With DFT-r2SCAN, we obtain for the yttrium scandium oxide YSc₃O₆ (P2₁/m) an orientationally averaged static dielectric constant ε(0) of 18.9, a mean energy ⟨ħω⟩ of the polar phonon modes of 81 meV and a mean phonon frequency of 45 meV.